First-principles data

Crystal  Space group  Method  Volume of the unit cell (Z = 4) [Å³]  Volume per atom [Å³]
Ac4Si3  I-43d  r2SCAN+rVV10  912.0  32.57